* spinel In5AgS8, temperature: 600, bands: hse06, carriers: holes, doping: 19: AMSET without the carriers' screening of phonons (r²SCAN's bands fitted to HSE06's, with spin-orbit coupling) mobility of holes at 600 K by AMSET 2 cm²/(V s), mobility of holes at 600 K by AMSET along the second-best axis 2 cm²/(V s), share of polar phonons in the pure crystal's scattering of holes at 600 K 87 %, rate at which polar phonons scatter holes in the pure crystal at 600 K 325.4 per ps, mobility with 10¹⁹ holes per cm³ at 600 K by AMSET 2 cm²/(V s), conductivity with 10¹⁹ holes per cm³ at 600 K by AMSET 3 S/cm
* rhombohedral Bi2TlKTe4 [R-3m, No. 166], temperature: 600, bands: hse06, carriers: holes, doping: 19: AMSET without the carriers' screening of phonons (r²SCAN's bands fitted to HSE06's, with spin-orbit coupling) mobility of holes at 600 K by AMSET 10 cm²/(V s), mobility of holes at 600 K by AMSET along the second-best axis 15 cm²/(V s), share of polar phonons in the pure crystal's scattering of holes at 600 K 96 %, rate at which polar phonons scatter holes in the pure crystal at 600 K 209.4 per ps, mobility with 10¹⁹ holes per cm³ at 600 K by AMSET 10 cm²/(V s), conductivity with 10¹⁹ holes per cm³ at 600 K by AMSET 30 S/cm